Calculated properties

L10 TiHg (P4/mmm)
functional: DFT (PBEsol)
formation energy: -0.1 eV/atom

CuSiAsS (Pca21)
functional: r2SCAN meta-GGA
formation energy: -0.3 eV/atom

NbFeB (P-62m)
functional: r2SCAN meta-GGA
formation energy: -0.5 eV/atom

CsIO3 (I-43m)
functional: r2SCAN+rVV10
formation energy: -1.1 eV/atom
experimental value: CsIO3 (phase not stated): formation enthalpy -526.3 kJ/mol (298 K)

copper manganite (Fd-3m)
functional: DFT (PBE)
formation energy: -1.4 eV/atom

CaBGeH (P3m1)
functional: PET-OMAD-S (machine-learned potential)
formation energy: -0.4 eV/atom

Ru2PtNi (P-6m2)
functional: DFT (PBEsol)
formation energy: 0.2 eV/atom

PrZn3 (Pnma)
functional: DFT (PBE)
formation energy: -0.3 eV/atom

rock-salt ZrSe (Fm-3m)
functional: r2SCAN meta-GGA
formation energy: -1.2 eV/atom

KNaBi2O4 (C2)
functional: r2SCAN meta-GGA
formation energy: -1.5 eV/atom

RbPbBi (C2221)
functional: r2SCAN meta-GGA
formation energy: -0.4 eV/atom

CsMgInBi2 (I-4m2)
functional: r2SCAN+rVV10
formation energy: -0.5 eV/atom

KSc(SO4)2 (R-3m)
functional: PBE0
formation energy: -2.1 eV/atom

LuZnSn (F-43m)
functional: DFT (PBEsol)
formation energy: -0.3 eV/atom

Heusler GdAu2Cd
functional: r2SCAN meta-GGA
formation energy: -0.7 eV/atom

BePdS2 (P-4m2)
functional: r2SCAN meta-GGA
formation energy: -0.8 eV/atom